formula, space group, functional, result
In3AgLa6Te14, P3, r²SCAN, unit cell volume 808.8 Å³; number of atoms in the cell 24
Zn2CdTe3, P3m1, Stillinger-Weber (force field), unit cell volume 361.6 Å³; number of atoms in the cell 12
Ti2CS2, I4/mmm, rev-vdW-DF2, conventional cell volume 174.1 Å³; number of atoms in the cell 10; volume per atom 17.41 Å³
C10H10Au2Cl2N2O2, P-1, rVV10, cell volume (56 atoms) 706.1 Å³
Ba2In2SnN4, C2/m, r²SCAN, volume of the conventional unit cell 3236 Å³; number of formula units Z 16
ReEuHoB2, Pnma, PBE+U, conventional cell volume 389.6 Å³; number of formula units Z 4; volume per atom 19.48 Å³
L12 Pt3Mn, -, r²SCAN, volume of the conventional unit cell 59.75 Å³; number of atoms in the cell 4; volume per atom 14.94 Å³
Al4P3As, Pmm2, PBEsol, unit cell volume 168.2 Å³; number of formula units Z 1; volume per atom 21.02 Å³